DFT results

Calculations on Y2CoGe2 in C2/m with r²SCAN yield a field gradient Vzz (Co) of 4.68 ×10²¹ V/m², a field gradient's asymmetry (Co) of 0.99, a quadrupole coupling size (Co) of 47.5 MHz and a highest NQR line (Co) of 9.12 MHz. Calculations on LiYSe2 in R-3m with r²SCAN yield a field gradient Vzz (Li) of 0.013 ×10²¹ V/m², a field gradient's asymmetry (Li) of 0.00, a quadrupole coupling size (Li) of 0.013 MHz, a highest NQR line (Li) of 0.006 MHz, a field gradient Vzz (Y) of 0.43 ×10²¹ V/m² and a field gradient's asymmetry (Y) of 0.00. With r²SCAN, we obtain for Sc2Zr2N3 in C2/m a field gradient Vzz (Sc) of 0.74 ×10²¹ V/m², a field gradient's asymmetry (Sc) of 0.78, a quadrupole coupling size (Sc) of 3.95 MHz, a highest NQR line (Sc) of 0.791 MHz, a field gradient Vzz (Zr) of -6.37 ×10²¹ V/m² and a field gradient's asymmetry (Zr) of 0.01. With r²SCAN, we obtain for Hf6In2Al in P-62m a field gradient Vzz (In) of 18.8 ×10²¹ V/m², a field gradient's asymmetry (In) of 0.00, a quadrupole coupling size (In) of 351 MHz, a highest NQR line (In) of 58.4 MHz, a field gradient Vzz (Al) of 1.63 ×10²¹ V/m² and a field gradient's asymmetry (Al) of 0.00.